Calculated properties

ZrNi4Cu (F-43m, No. 216) | MS-B86bl | unit cell volume: 296.1 Å³ | number of atoms in the cell: 24 | volume per atom: 12.34 Å³
fibrous red P (P-1) | r2SCAN+rVV10 | volume of the conventional unit cell: 932.4 Å³ | number of atoms in the cell: 42 | volume per atom: 22.20 Å³
ZrMoSe5 (I4mm) | DFT (PBEsol) | unit cell volume: 561.7 Å³ | number of formula units Z: 2 | volume per atom: 40.12 Å³
FeCo2Zn (P4/mmm, No. 123) | PET-OMat-S (machine-learned potential) | unit cell volume (Z = 1): 46.60 Å³
ThGe (Fm-3m) | r2SCAN+rVV10 | unit cell volume: 223.8 Å³ | number of formula units Z: 4 | volume per atom: 27.97 Å³
Si-I | WC | unit cell volume: 160.4 Å³ | number of atoms in the cell: 8
MgZn3Te4 (I-42m, No. 121) | DFT (r2SCAN) | conventional cell volume: 477.4 Å³ | number of formula units Z: 2
HfMn2Cu3 (P4/mmm, No. 123) | hybrid DFT (HSE06) (remark: doubtful) | volume of the conventional unit cell: 92.67 Å³ | number of atoms in the cell: 6
TiZr2N3 (P63/mmc) | PET-OMAD-S (machine-learned potential) | cell volume (Z = 2): 155.4 Å³
Gd6AlSb2 (P-62m, No. 189) | DFT (PBE) | cell volume V: 263.5 Å³ | number of atoms in the cell: 9
Y11Mg9Pd4 (Cmmm, No. 65) | DFT (r2SCAN) | volume of the conventional unit cell: 1222 Å³ | number of formula units Z: 2 | volume per atom: 25.45 Å³
Cu2NiSn (Fm-3m) | DFT-LDA | volume of the conventional unit cell (16 atoms): 208.5 Å³
Cu2GaAl2 (P3m1) | PBE+D4 | unit cell volume (5 atoms): 72.40 Å³
PtPdSe3S (P1, No. 1) | r2SCAN+D3(BJ) | volume of the conventional unit cell (12 atoms): 259.4 Å³ | volume per atom: 21.61 Å³
Pb5C3Ge2 (P3m1) | DFT (PBEsol) | volume of the unit cell: 226.2 Å³ | number of atoms in the cell: 10
IrPd2NiGe2 (P-4m2, No. 115) | PET-MAD-S 1.6 (machine-learned potential) | unit-cell volume: 86.97 Å³ | number of formula units Z: 1